Computed values

Crystal & Space group & Theory & C K-edge linear dichroism [Mb] & Redshift of the first carbon K-edge peak from the conduction band onset by the Bethe-Salpeter equation [eV] \\
\hline
C1 F3 I1 & Cmce & BSE on r2SCAN & 12.40 & 5.3 \\